{"compound": "Fe(C4H4N8)(SCN)2·2H2O", "space_group": "P-1, No. 2", "system": "electron carriers", "method": "HSE06 + SOC", "remark": "The electrons are so heavy that they may hop rather than move in bands, which the calculation assumes", "maximum power factor per unit relaxation time (PF/τ) at room temperature [×10¹⁰ W/(m K² s)]": 4.1, "maximum power factor per unit relaxation time (PF/τ) at 600 K [×10¹⁰ W/(m K² s)]": 3.0, "maximum power factor per unit relaxation time (PF/τ) at 900 K [×10¹⁰ W/(m K² s)]": 2.2}
{"compound": "RbHoS2", "space_group": "R-3m, No. 166", "system": "electron carriers", "method": "r2SCAN + SOC", "maximum power factor per unit relaxation time (PF/τ) at room temperature [×10¹⁰ W/(m K² s)]": 12, "maximum power factor per unit relaxation time (PF/τ) at 600 K [×10¹⁰ W/(m K² s)]": 33, "maximum power factor per unit relaxation time (PF/τ) at 900 K [×10¹⁰ W/(m K² s)]": 60}
{"compound": "Ag3NbS4", "space_group": "P-43m, No. 215", "system": "free holes", "method": "r2SCAN + SOC", "peak relaxation-time-normalized power factor at room temperature with S at least 100 μV K⁻¹ in absolute value [×10¹⁰ W/(m K² s)]": 16}
{"compound": "beta-tellurium(I) iodide", "system": "free holes", "method": "r2SCAN + SOC", "remark": "The undoped crystal's own electrons and holes change the coefficient by 10 μV/K or more up to 10¹⁸ per cm³ at 600 K and up to 10¹⁹ at 900 K, and the second set's often at heavier doping and lower temperature too. Those values, of which some even have their sign reversed, hang on the gap, and on giving electrons and holes the same relaxation time. r2SCAN usually makes a gap too narrow", "maximum power factor per unit relaxation time (PF/τ) at room temperature [×10¹⁰ W/(m K² s)]": 9.0, "maximum power factor per unit relaxation time (PF/τ) at 600 K [×10¹⁰ W/(m K² s)]": 19, "maximum power factor per unit relaxation time (PF/τ) at 900 K [×10¹⁰ W/(m K² s)]": 25}
{"compound": "ordered Ba0.5Sr0.5As3", "space_group": "Cm, No. 8", "system": "free holes", "method": "r2SCAN + SOC", "remark": "The undoped crystal's own electrons and holes change the coefficient by 10 μV/K or more up to 10²⁰ per cm³ at 300 K, up to 10²⁰ at 600 K and up to 10²⁰ at 900 K, and the second set's often at heavier doping and lower temperature too. Those values, of which some even have their sign reversed, hang on the overlap, and on giving electrons and holes the same relaxation time. r2SCAN can close a real gap. HSE06 gives these bands a gap of 0.03 eV", "maximum power factor per unit relaxation time (PF/τ) at room temperature [×10¹⁰ W/(m K² s)]": 2.2, "maximum power factor per unit relaxation time (PF/τ) at 600 K [×10¹⁰ W/(m K² s)]": 6.0, "maximum power factor per unit relaxation time (PF/τ) at 900 K [×10¹⁰ W/(m K² s)]": 8.5}
{"compound": "UB2O6", "space_group": "C2/c", "system": "holes", "method": "HSE06 + SOC", "maximum power factor per unit relaxation time (PF/τ) at room temperature [×10¹⁰ W/(m K² s)]": 8.6, "maximum power factor per unit relaxation time (PF/τ) at 600 K [×10¹⁰ W/(m K² s)]": 15, "maximum power factor per unit relaxation time (PF/τ) at 900 K [×10¹⁰ W/(m K² s)]": 18}
{"compound": "alpha-PbF2", "space_group": "Pnma", "system": "holes", "method": "HSE06 + SOC", "maximum power factor per unit relaxation time (PF/τ) at room temperature [×10¹⁰ W/(m K² s)]": 12, "maximum power factor per unit relaxation time (PF/τ) at 600 K [×10¹⁰ W/(m K² s)]": 32, "maximum power factor per unit relaxation time (PF/τ) at 900 K [×10¹⁰ W/(m K² s)]": 45}
{"compound": "Pt5GaP", "space_group": "P4/mmm, No. 123", "system": "free holes", "method": "r2SCAN + SOC", "remark": "The undoped crystal's own electrons and holes change the coefficient by 10 μV/K or more up to 10²⁰ per cm³ at 300 K, up to 10²¹ at 600 K and up to 10²¹ at 900 K, and the second set's often at heavier doping and lower temperature too. Those values, of which some even have their sign reversed, hang on the overlap, and on giving electrons and holes the same relaxation time. r2SCAN can close a real gap. HSE06 gives these bands no gap", "maximum power factor per unit relaxation time (PF/τ) at room temperature [×10¹⁰ W/(m K² s)]": 0.36, "maximum power factor per unit relaxation time (PF/τ) at 600 K [×10¹⁰ W/(m K² s)]": 0.78, "maximum power factor per unit relaxation time (PF/τ) at 900 K [×10¹⁰ W/(m K² s)]": 0.76}
{"compound": "CdIn4As4S", "space_group": "R3m, No. 160", "system": "free holes", "method": "HSE06 + SOC", "peak relaxation-time-normalized power factor at room temperature with S at least 100 μV K⁻¹ in absolute value [×10¹⁰ W/(m K² s)]": 2.1, "peak relaxation-time-normalized power factor at 600 K with S at least 100 μV K⁻¹ in absolute value [×10¹⁰ W/(m K² s)]": 7.4, "peak relaxation-time-normalized power factor at 900 K with S at least 100 μV K⁻¹ in absolute value [×10¹⁰ W/(m K² s)]": 17}
{"compound": "Ba2ZnSi2O7", "space_group": "C2/c, No. 15", "system": "free holes", "method": "r2SCAN + SOC", "maximum power factor per unit relaxation time (PF/τ) at room temperature [×10¹⁰ W/(m K² s)]": 10, "maximum power factor per unit relaxation time (PF/τ) at 600 K [×10¹⁰ W/(m K² s)]": 16, "maximum power factor per unit relaxation time (PF/τ) at 900 K [×10¹⁰ W/(m K² s)]": 16}
{"compound": "PrAuGe", "space_group": "P63mc, No. 186", "system": "free holes", "method": "HSE06", "maximum power factor per unit relaxation time (PF/τ) at room temperature [×10¹⁰ W/(m K² s)]": 1.2, "maximum power factor per unit relaxation time (PF/τ) at 600 K [×10¹⁰ W/(m K² s)]": 2.6, "maximum power factor per unit relaxation time (PF/τ) at 900 K [×10¹⁰ W/(m K² s)]": 2.9}
{"compound": "AgIn3Sb2Te2", "space_group": "P-4m2, No. 115", "system": "electron carriers", "method": "r2SCAN + SOC", "remark": "The undoped crystal's own electrons and holes change the coefficient by 10 μV/K or more up to 10¹⁸ per cm³ at 600 K and up to 10¹⁹ at 900 K, and the second set's often at heavier doping and lower temperature too. Those values hang on the gap, and on giving electrons and holes the same relaxation time. r2SCAN usually makes a gap too narrow. HSE06 gives these bands a gap of 0.27 eV", "maximum power factor per unit relaxation time (PF/τ) at room temperature [×10¹⁰ W/(m K² s)]": 2.9, "maximum power factor per unit relaxation time (PF/τ) at 600 K [×10¹⁰ W/(m K² s)]": 11, "maximum power factor per unit relaxation time (PF/τ) at 900 K [×10¹⁰ W/(m K² s)]": 24}
{"compound": "Sr2CdAs2", "space_group": "Cmc21, No. 36", "system": "free holes", "method": "HSE06 + SOC", "peak relaxation-time-normalized power factor at room temperature with S at least 100 μV K⁻¹ in absolute value [×10¹⁰ W/(m K² s)]": 4.3}
{"compound": "La2HfN2S2", "space_group": "I4/mmm, No. 139", "system": "free holes", "method": "r2SCAN + SOC", "remark": "The undoped crystal's own electrons and holes change the coefficient by 10 μV/K or more up to 10¹⁸ per cm³ at 900 K, and the second set's often at heavier doping and lower temperature too. Those values hang on the gap, and on giving electrons and holes the same relaxation time. r2SCAN usually makes a gap too narrow. HSE06 gives these bands a gap of 1.62 eV", "maximum power factor per unit relaxation time (PF/τ) at room temperature [×10¹⁰ W/(m K² s)]": 5.8, "maximum power factor per unit relaxation time (PF/τ) at 600 K [×10¹⁰ W/(m K² s)]": 13, "maximum power factor per unit relaxation time (PF/τ) at 900 K [×10¹⁰ W/(m K² s)]": 24}
{"compound": "BeGeN2", "space_group": "Pna21, No. 33", "system": "electron carriers", "method": "r2SCAN + SOC", "maximum power factor per unit relaxation time (PF/τ) at room temperature [×10¹⁰ W/(m K² s)]": 2.4, "maximum power factor per unit relaxation time (PF/τ) at 600 K [×10¹⁰ W/(m K² s)]": 6.6, "maximum power factor per unit relaxation time (PF/τ) at 900 K [×10¹⁰ W/(m K² s)]": 13}
{"compound": "LaMg3Sb3", "space_group": "R-3, No. 148", "system": "free holes", "method": "r2SCAN + SOC", "remark": "The undoped crystal's own electrons and holes change the coefficient by 10 μV/K or more up to 10¹⁸ per cm³ at 900 K, and the second set's often at heavier doping and lower temperature too. Those values hang on the gap, and on giving electrons and holes the same relaxation time. r2SCAN usually makes a gap too narrow. HSE06 gives these bands a gap of 0.97 eV", "maximum power factor per unit relaxation time (PF/τ) at room temperature [×10¹⁰ W/(m K² s)]": 3.7, "maximum power factor per unit relaxation time (PF/τ) at 600 K [×10¹⁰ W/(m K² s)]": 12, "maximum power factor per unit relaxation time (PF/τ) at 900 K [×10¹⁰ W/(m K² s)]": 22}
{"compound": "bismuth indate", "space_group": "Pcca, No. 54", "system": "electron carriers", "method": "r2SCAN + SOC", "maximum power factor per unit relaxation time (PF/τ) at room temperature [×10¹⁰ W/(m K² s)]": 2.4, "maximum power factor per unit relaxation time (PF/τ) at 600 K [×10¹⁰ W/(m K² s)]": 6.6, "maximum power factor per unit relaxation time (PF/τ) at 900 K [×10¹⁰ W/(m K² s)]": 12}
{"compound": "Zr2NiRuBi2", "space_group": "I-42d, No. 122", "system": "free holes", "method": "HSE06 + SOC", "peak relaxation-time-normalized power factor at room temperature with S at least 100 μV K⁻¹ in absolute value [×10¹⁰ W/(m K² s)]": 6.9}
{"compound": "AgCuIn2Se4", "space_group": "I-42m, No. 121", "system": "free holes", "method": "r2SCAN + SOC", "remark": "The undoped crystal's own electrons and holes change the coefficient by 10 μV/K or more up to 10¹⁹ per cm³ at 300 K, up to 10²⁰ at 600 K and up to 10²⁰ at 900 K, and the second set's often at heavier doping and lower temperature too. Those values, of which some even have their sign reversed, hang on the gap, and on giving electrons and holes the same relaxation time. r2SCAN usually makes a gap too narrow. HSE06 gives these bands a gap of 0.59 eV", "maximum power factor per unit relaxation time (PF/τ) at room temperature [×10¹⁰ W/(m K² s)]": 12, "maximum power factor per unit relaxation time (PF/τ) at 600 K [×10¹⁰ W/(m K² s)]": 37, "maximum power factor per unit relaxation time (PF/τ) at 900 K [×10¹⁰ W/(m K² s)]": 59}
{"compound": "LiLaO2", "space_group": "P21/c", "system": "holes", "method": "HSE06 + SOC", "maximum power factor per unit relaxation time (PF/τ) at room temperature [×10¹⁰ W/(m K² s)]": 9.7, "maximum power factor per unit relaxation time (PF/τ) at 600 K [×10¹⁰ W/(m K² s)]": 23, "maximum power factor per unit relaxation time (PF/τ) at 900 K [×10¹⁰ W/(m K² s)]": 30}
{"compound": "wurtzite-stannite CZGeS", "space_group": "Pmn21, No. 31", "system": "electron carriers", "method": "r2SCAN + SOC", "remark": "The undoped crystal's own electrons and holes change the coefficient by 10 μV/K or more up to 10¹⁸ per cm³ at 900 K, and the second set's often at heavier doping and lower temperature too. Those values hang on the gap, and on giving electrons and holes the same relaxation time. r2SCAN usually makes a gap too narrow. HSE06 gives these bands a gap of 1.77 eV", "peak relaxation-time-normalized power factor at room temperature with S at least 100 μV K⁻¹ in absolute value [×10¹⁰ W/(m K² s)]": 1.7, "peak relaxation-time-normalized power factor at 600 K with S at least 100 μV K⁻¹ in absolute value [×10¹⁰ W/(m K² s)]": 20}
{"compound": "LuBiO2", "space_group": "R-3m, No. 166", "system": "electron carriers", "method": "HSE06 + SOC", "maximum power factor per unit relaxation time (PF/τ) at room temperature [×10¹⁰ W/(m K² s)]": 0.88, "maximum power factor per unit relaxation time (PF/τ) at 600 K [×10¹⁰ W/(m K² s)]": 0.088, "maximum power factor per unit relaxation time (PF/τ) at 900 K [×10¹⁰ W/(m K² s)]": 0.21}
{"compound": "CsSmS2", "space_group": "R-3m, No. 166", "system": "free holes", "method": "r2SCAN + SOC", "maximum power factor per unit relaxation time (PF/τ) at room temperature [×10¹⁰ W/(m K² s)]": 9.9, "maximum power factor per unit relaxation time (PF/τ) at 600 K [×10¹⁰ W/(m K² s)]": 32, "maximum power factor per unit relaxation time (PF/τ) at 900 K [×10¹⁰ W/(m K² s)]": 52}
{"compound": "high-temperature monoclinic bismuth orthophosphate", "system": "free holes", "method": "HSE06 + SOC", "maximum power factor per unit relaxation time (PF/τ) at room temperature [×10¹⁰ W/(m K² s)]": 10, "maximum power factor per unit relaxation time (PF/τ) at 600 K [×10¹⁰ W/(m K² s)]": 35, "maximum power factor per unit relaxation time (PF/τ) at 900 K [×10¹⁰ W/(m K² s)]": 64}
{"compound": "Bi2SeS2", "space_group": "R-3m", "system": "electrons", "method": "r2SCAN + SOC", "remark": "The undoped crystal's own electrons and holes change the coefficient by 10 μV/K or more up to 10¹⁸ per cm³ at 600 K and up to 10¹⁹ at 900 K, and the second set's often at heavier doping and lower temperature too. Those values hang on the gap, and on giving electrons and holes the same relaxation time. r2SCAN usually makes a gap too narrow. HSE06 gives these bands a gap of 0.62 eV", "maximum power factor per unit relaxation time (PF/τ) at room temperature [×10¹⁰ W/(m K² s)]": 2.9, "maximum power factor per unit relaxation time (PF/τ) at 600 K [×10¹⁰ W/(m K² s)]": 7.9, "maximum power factor per unit relaxation time (PF/τ) at 900 K [×10¹⁰ W/(m K² s)]": 12}
{"compound": "CaP7", "space_group": "P21/c, No. 14", "system": "free holes", "method": "HSE06 + SOC", "maximum power factor per unit relaxation time (PF/τ) at room temperature [×10¹⁰ W/(m K² s)]": 9.0, "maximum power factor per unit relaxation time (PF/τ) at 600 K [×10¹⁰ W/(m K² s)]": 19, "maximum power factor per unit relaxation time (PF/τ) at 900 K [×10¹⁰ W/(m K² s)]": 25}
{"compound": "MgBeSi2As4", "space_group": "I-4, No. 82", "system": "free holes", "method": "HSE06 + SOC", "peak relaxation-time-normalized power factor at room temperature with S at least 100 μV K⁻¹ in absolute value [×10¹⁰ W/(m K² s)]": 8.9, "peak relaxation-time-normalized power factor at 600 K with S at least 100 μV K⁻¹ in absolute value [×10¹⁰ W/(m K² s)]": 37}
{"compound": "Ba3WO6", "space_group": "C2/m", "system": "electrons", "method": "r2SCAN + SOC", "peak relaxation-time-normalized power factor at room temperature with S at least 100 μV K⁻¹ in absolute value [×10¹⁰ W/(m K² s)]": 5.5}
{"compound": "ZnCl2", "space_group": "P42/nmc", "system": "electrons", "method": "r2SCAN + SOC", "maximum power factor per unit relaxation time (PF/τ) at room temperature [×10¹⁰ W/(m K² s)]": 2.6, "maximum power factor per unit relaxation time (PF/τ) at 600 K [×10¹⁰ W/(m K² s)]": 7.0, "maximum power factor per unit relaxation time (PF/τ) at 900 K [×10¹⁰ W/(m K² s)]": 13}
{"compound": "β-platinic oxide", "space_group": "Pnnm, No. 58", "system": "electron carriers", "method": "r2SCAN + SOC", "remark": "The undoped crystal's own electrons and holes change the coefficient by 10 μV/K or more up to 10¹⁸ per cm³ at 600 K and up to 10²⁰ at 900 K, and the second set's often at heavier doping and lower temperature too. Those values hang on the gap, and on giving electrons and holes the same relaxation time. r2SCAN usually makes a gap too narrow. HSE06 gives these bands a gap of 2.04 eV", "maximum power factor per unit relaxation time (PF/τ) at room temperature [×10¹⁰ W/(m K² s)]": 35, "maximum power factor per unit relaxation time (PF/τ) at 600 K [×10¹⁰ W/(m K² s)]": 78, "maximum power factor per unit relaxation time (PF/τ) at 900 K [×10¹⁰ W/(m K² s)]": 110}
{"compound": "magnesium germanium diphosphide", "space_group": "P-4m2, No. 115", "system": "electron carriers", "method": "HSE06 + SOC", "peak relaxation-time-normalized power factor at 600 K with S at least 100 μV K⁻¹ in absolute value [×10¹⁰ W/(m K² s)]": 16, "peak relaxation-time-normalized power factor at 900 K with S at least 100 μV K⁻¹ in absolute value [×10¹⁰ W/(m K² s)]": 41}
{"compound": "Ba5P4", "space_group": "Cmce, No. 64", "system": "free holes", "method": "r2SCAN + SOC", "remark": "The undoped crystal's own electrons and holes change the coefficient by 10 μV/K or more up to 10¹⁸ per cm³ at 900 K, and the second set's often at heavier doping and lower temperature too. Those values hang on the gap, and on giving electrons and holes the same relaxation time. r2SCAN usually makes a gap too narrow. HSE06 gives these bands a gap of 1.52 eV", "maximum power factor per unit relaxation time (PF/τ) at room temperature [×10¹⁰ W/(m K² s)]": 9.8, "maximum power factor per unit relaxation time (PF/τ) at 600 K [×10¹⁰ W/(m K² s)]": 20, "maximum power factor per unit relaxation time (PF/τ) at 900 K [×10¹⁰ W/(m K² s)]": 23}